Calculated properties

[r²SCAN+U+rVV10] HfTiCl6 in P-31c: hole eff. mass (ab plane) = 16 m0
[r²SCAN] SrMg11Au in C2/m: electronic DOS at the Fermi energy = 0.48 per eV per atom
[PBEsol] Cs2BiGaGeSe3 in P-1: theoretical smallest direct band-gap energy Eg,dir = 0.69 eV
[HSE06] (10-10) NiAs-type aluminum phosphide surface, 12.4 Å thick layer: D(E) averaged from about 0.2 eV below to about 0.2 eV above EF = 0.079 states/eV per atom
[r²SCAN0, Reuss's bound, as under hydrostatic pressure] paraelectric cesium dihydrogen phosphate: compression modulus = 23 GPa
[r²SCAN+U] Mg1 Mn2 O8 V2 in Amm2, for T = 600 K: lattice contribution to the thermal conductivity along a within one grain of size 100 nm = 1.7 W/mK, phonon thermal conductivity in the b direction inside one 100 nm grain = 1.9 W/mK, grain-interior phonon thermal conductivity parallel to c at 100 nm grain size = 1.6 W/mK
[r²SCAN] B6 Ba6 Hf1 O18 Sr1 in R-3: crystal density = 5.13 g/cc, signed distance to the hull of all other phases (positive above) = -7 meV per atom, cohesion energy = 6.51 eV/atom
[r²SCAN] (100) Au5 Ca1 surface in F-43m, top layer a half-occupied layer of Au, then 2 Au: outward displacement of the outermost Au atoms relative to the slab centre = -0.52 Å